| crystal | space group | system | method | result |
|---|---|---|---|---|
| Ac2O2Te | I4/mmm | - | r²SCAN | energy above hull 0.0 meV/atom; cohesive energy 6.28 eV/atom; density 8.24 g/cm³; formation energy with spin-orbit coupling -3.278 eV/atom |
| Sc4TeS2 | Cmcm | +1.5% biaxial strain in the (010) plane | r²SCAN | calculated band gap 0.00 eV |